Simulation summary

| Crystal | Symmetry | System | Theory | Result |
|---|---|---|---|---|
| Sr2MgWO6 | I4/m | Li on Mg's site, in the growth that favours it most | r2SCAN with HSE06 band edges | midgap formation energy -0.17 eV |
| rhombohedral Sr2PdPuO6 | R-3, No. 148 | - | r2SCAN+U | energy above hull (E_hull) 51 meV atom⁻¹; mass per unit volume 7.43 g cm⁻³ |